First-principles data

formula  space group  case  functional  remark  result
BaSm2Te4  Pnma, #62  -  r2SCAN+rVV10  4f levels left out  calculated band gap 1.0 eV
LaCo2PN  Cmcm, #63  -  r2SCAN + spin-orbit coupling  -  Co orbital magnetic moment (spin quantization axis along c) 0.080 μ_B; mL(Co) with spins along the a direction 0.074 μ_B
C14H20MnN2O10  P-1, #2  -  r2SCAN+rVV10  -  effective electron mass at 10° to the a direction 1.5 m₀; effective mass of electrons at an angle of 12° to [011] 5.6 m₀; effective mass of electrons at an angle of 12° to [01−1] 22 m₀
Tb2Cr2C3  C2/m, #12  j: 0.48, double counting: fixed, bands: r2scan, kelvin: 600  r2SCAN+DMFT at 600 K with J = 0.48 eV and a fixed double counting  4f levels left out  magnetic-ion contribution to the states at the poorer edge of the DMFT gap (0 if there is no gap or a wide band sets it) 0.00 %
InSiTe3  P-31m, #162  uniaxial [1-100] strain of -0.8%  MACE-MPA-0+D3(BJ) (machine-learned potential)  -  min. optical phonon freq. at Γ (imag. as negative) 33.19 cm-1
Y4OsBr4  C2/c, #15  -  r2SCAN+rVV10  -  average electron effective mass 3.00 m₀
Ta2Ru5Ge  Pbam, #55  -  r²SCAN  -  magnitude of the Ge quadrupole coupling constant 29.5 MHz; max. NQR freq. (Ge) 4.81 MHz
a-Se55Ge31As14  -  -  r2SCAN+rVV10  a learned potential made the glass; this method failed its lab check; its conductivities tend to be low  κ at room temperature in the Allen-Feldman model 0.168 W m-1 K-1; Dth at room temperature 0.122 mm²/s
Ta2Nb5Ga  I4/mmm  -  r²SCAN  -  small-sphere absorption in water over the 400–700 nm range 14 μm²/μm³; small-sphere absorption in water over the 700–1350 nm range 3.2 μm²/μm³
B5PAs3Sb  R3m, #160  (10-10) plane strained biaxially by +3%  GFN1-xTB (tight binding)  -  mean atomic volume 14 Å3/atom
Ni8Si2As  C2/m, #12  -  r²SCAN  -  reflectivity at 450 nm 47 %; reflectivity at 550 nm 53 %; reflectivity at 633 nm 56 %; reflectivity at 650 nm 56 %
Ag3VSe3S  R3m, #160  F_Se defect, defect formation energy minimized over growth conditions  r2SCAN+rVV10 with HSE06 band edges  -  formation energy in the +1 charge state with the Fermi level at the valence band maximum 1.47 eV; formation energy in the 0 charge state with the Fermi level at the valence band maximum 1.58 eV; formation energy in the -1 charge state with the Fermi level at the valence band maximum 3.14 eV
Ba2Rh  P-3m1, #164  -  r2SCAN+rVV10  -  mean atomic volume 42 Å3/atom
Sr3Ag2Fe2O5Se2  I4/mmm, #139  -  r²SCAN  -  one-dimensional rms displacement of Ag atoms at 0 K 0.050 angstrom; one-dimensional rms displacement of Sr atoms at 0 K 0.043 angstrom; one-dimensional rms displacement of Fe atoms at 0 K 0.040 angstrom; one-dimensional rms displacement of O atoms at 0 K 0.062 angstrom; one-dimensional rms displacement of Se atoms at 0 K 0.043 angstrom
CsLiPuBr6  P-31c, #163  -  r2SCAN+rVV10  -  site-resolved magnetic moment (Pu) 4.01 μ_B; site-resolved magnetic moment (Br) -0.03 μ_B
CoPd2Pt8  C2/m, #12  -  r2SCAN + spin-orbit coupling  -  μ₀H_a 6.3 T; κ (magnetic hardness) 3.07; upper bound on (BH)_max 22 kJ/m³; spin magnetization 0.33 T